Task: estimate the r²SCAN result for trigonal ScHf₃Sn₂B₄ (space group P3m1, no. 156).
Answer: total spin moment per formula unit 0.00 μB

Q: What does r²SCAN give for rhombohedral Ca₃IrO₆ (space group R3̄, no. 148)?
A: The net moment is 0.00 μB/formula unit.

Task: estimate the WC result for full-Heusler MnCo₂Sb.
Answer: magnetic moment per formula unit 5.89 μB

Task: estimate the r²SCAN result for AgCu2PSe4 (space group I-42m).
Answer: total magnetic moment 0.00 μB per formula unit

Task: estimate the LDA result for cubic Mg₃NiO₄ (space group Pm3̄m, no. 221).
Answer: net moment 0.00 μB/formula unit

Task: estimate the r2SCAN+rVV10 result for tetragonal magnesium tin nitride (MgSnN₂) (space group P4̄m2, no. 115).
Answer: total magnetic moment per formula unit 0.00 μB

Task: estimate the r²SCAN result for rhombohedral InTa₂Se₄ (space group R3̄m, no. 166) (remark: the magnetic order is undecided).
Answer: total magnetic moment 0.37 μB per formula unit

Task: estimate the r2SCAN+D4 result for YZnC6 (space group P6/mmm) (remark: the magnetic order is undecided).
Answer: net moment 0.30 μB/formula unit